Simulation summary

With r2SCAN, we obtain for CeScSi-type GdTiGe a heat capacity C$_v$ at 50 K of 23.1 J/(mol K), a heat capacity C$_v$ at 100 K of 50.4 J/(mol K), a heat capacity C$_v$ at 200 K of 66.9 J/(mol K), a heat capacity C$_v$ at 298 K of 71.1 J/(mol K), a heat capacity C$_v$ at 600 K of 73.8 J/(mol K) and a heat capacity C$_v$ at 1000 K of 74.4 J/(mol K).
Calculations on BaY$_2$S$_4$ [Cmcm] with r²SCAN+rVV10 yield a heat capacity C$_v$ at 50 K of 45.5 J/(mol K), a heat capacity C$_v$ at 100 K of 102.9 J/(mol K), a heat capacity C$_v$ at 200 K of 149.1 J/(mol K), a heat capacity C$_v$ at 298 K of 162.4 J/(mol K), a heat capacity C$_v$ at 600 K of 171.5 J/(mol K) and a heat capacity C$_v$ at 1000 K of 173.6 J/(mol K).
Calculations on Mg$_2$RhIrO$_8$ [Cmmm] with r2SCAN yield a heat capacity C$_v$ at 50 K of 20 J/(mol K), a heat capacity C$_v$ at 100 K of 71 J/(mol K), a heat capacity C$_v$ at 200 K of 163 J/(mol K), a heat capacity C$_v$ at 298 K of 216 J/(mol K), a heat capacity C$_v$ at 600 K of 274 J/(mol K) and a heat capacity C$_v$ at 1000 K of 289 J/(mol K).
With r²SCAN+rVV10, we obtain for Rb2TeSe4 [C2/m] a heat capacity C$_v$ at 50 K of 96.6 J/(mol K), a heat capacity C$_v$ at 100 K of 142.8 J/(mol K), a heat capacity C$_v$ at 200 K of 164.5 J/(mol K), a heat capacity C$_v$ at 298 K of 170.1 J/(mol K), a heat capacity C$_v$ at 600 K of 173.6 J/(mol K) and a heat capacity C$_v$ at 1000 K of 174.3 J/(mol K).
With r2SCAN, we obtain for Ca$_2$Ru$_3$O$_8$ [C2/m] a heat capacity C$_v$ at 50 K of 30 J/(mol K), a heat capacity C$_v$ at 100 K of 91 J/(mol K), a heat capacity C$_v$ at 200 K of 194 J/(mol K), a heat capacity C$_v$ at 298 K of 248 J/(mol K), a heat capacity C$_v$ at 600 K of 302 J/(mol K) and a heat capacity C$_v$ at 1000 K of 316 J/(mol K).
Calculations on CaBi(BO3)2 [R-3] with r2SCAN yield a heat capacity C$_v$ at 50 K of 30 J/(mol K), a heat capacity C$_v$ at 100 K of 78 J/(mol K), a heat capacity C$_v$ at 200 K of 135 J/(mol K), a heat capacity C$_v$ at 298 K of 168 J/(mol K), a heat capacity C$_v$ at 600 K of 216 J/(mol K) and a heat capacity C$_v$ at 1000 K of 235 J/(mol K).
With r2SCAN, we obtain for Sr2ScF7 [P21/c] a heat capacity C$_v$ at 50 K of 39 J/(mol K), a heat capacity C$_v$ at 100 K of 107 J/(mol K), a heat capacity C$_v$ at 200 K of 187 J/(mol K), a heat capacity C$_v$ at 298 K of 217 J/(mol K), a heat capacity C$_v$ at 600 K of 240 J/(mol K) and a heat capacity C$_v$ at 1000 K of 246 J/(mol K).
Calculations on Ca$_3$AlP$_3$ [Pnma] with r2SCAN yield a heat capacity C$_v$ at 50 K of 28.0 J/(mol K), a heat capacity C$_v$ at 100 K of 85.4 J/(mol K), a heat capacity C$_v$ at 200 K of 140.0 J/(mol K), a heat capacity C$_v$ at 298 K of 157.5 J/(mol K), a heat capacity C$_v$ at 600 K of 170.1 J/(mol K) and a heat capacity C$_v$ at 1000 K of 172.9 J/(mol K).
Calculations on ErCrTeO$_6$ [P$\bar{3}$1c] with r²SCAN+U yield a heat capacity C$_v$ at 50 K of 21.6 J/(mol K), a heat capacity C$_v$ at 100 K of 58.5 J/(mol K), a heat capacity C$_v$ at 200 K of 123.3 J/(mol K), a heat capacity C$_v$ at 298 K of 162.9 J/(mol K), a heat capacity C$_v$ at 600 K of 205.2 J/(mol K) and a heat capacity C$_v$ at 1000 K of 216.9 J/(mol K).
Calculations on Ba3Sc2O5S [P4/mmm] with r2SCAN yield a heat capacity C$_v$ at 50 K of 60 J/(mol K), a heat capacity C$_v$ at 100 K of 129 J/(mol K), a heat capacity C$_v$ at 200 K of 204 J/(mol K), a heat capacity C$_v$ at 298 K of 234 J/(mol K), a heat capacity C$_v$ at 600 K of 263 J/(mol K) and a heat capacity C$_v$ at 1000 K of 270 J/(mol K).
Calculations on CaIn$_2$SnO$_6$ [R3] with r2SCAN yield a heat capacity C$_v$ at 50 K of 27 J/(mol K), a heat capacity C$_v$ at 100 K of 79 J/(mol K), a heat capacity C$_v$ at 200 K of 157 J/(mol K), a heat capacity C$_v$ at 298 K of 197 J/(mol K), a heat capacity C$_v$ at 600 K of 234 J/(mol K) and a heat capacity C$_v$ at 1000 K of 244 J/(mol K).
With r2SCAN, we obtain for CuHgSeCl [Pbam] a heat capacity C$_v$ at 50 K of 49.2 J/(mol K), a heat capacity C$_v$ at 100 K of 75.2 J/(mol K), a heat capacity C$_v$ at 200 K of 91.6 J/(mol K), a heat capacity C$_v$ at 298 K of 96.0 J/(mol K), a heat capacity C$_v$ at 600 K of 98.8 J/(mol K) and a heat capacity C$_v$ at 1000 K of 99.6 J/(mol K).
Calculations on CoMn$_2$Ti$_2$S$_8$ [C2/m] with r2SCAN yield a heat capacity C$_v$ at 50 K of 57 J/(mol K), a heat capacity C$_v$ at 100 K of 160 J/(mol K), a heat capacity C$_v$ at 200 K of 261 J/(mol K), a heat capacity C$_v$ at 298 K of 292 J/(mol K), a heat capacity C$_v$ at 600 K of 316 J/(mol K) and a heat capacity C$_v$ at 1000 K of 321 J/(mol K).
Calculations on ZnMnSeS [R3m] with r2SCAN yield a heat capacity C$_v$ at 50 K of 29.2 J/(mol K), a heat capacity C$_v$ at 100 K of 59.6 J/(mol K), a heat capacity C$_v$ at 200 K of 85.2 J/(mol K), a heat capacity C$_v$ at 298 K of 92.8 J/(mol K), a heat capacity C$_v$ at 600 K of 98.0 J/(mol K) and a heat capacity C$_v$ at 1000 K of 99.2 J/(mol K).
With r2SCAN, we obtain for orthorhombic LaGaO3 [Pnma] a heat capacity C$_v$ at 50 K of 16.0 J/(mol K), a heat capacity C$_v$ at 100 K of 44.5 J/(mol K), a heat capacity C$_v$ at 200 K of 82.5 J/(mol K), a heat capacity C$_v$ at 298 K of 101.0 J/(mol K), a heat capacity C$_v$ at 600 K of 117.5 J/(mol K) and a heat capacity C$_v$ at 1000 K of 122.0 J/(mol K).
With r²SCAN+rVV10, we obtain for gallium dibromide [Pnna] a heat capacity C$_v$ at 50 K of 1.76 k_B per atom, a heat capacity C$_v$ at 100 K of 2.39 k_B per atom, a heat capacity C$_v$ at 200 K of 2.79 k_B per atom, a heat capacity C$_v$ at 298 K of 2.90 k_B per atom, a heat capacity C$_v$ at 600 K of 2.97 k_B per atom and a heat capacity C$_v$ at 1000 K of 2.99 k_B per atom.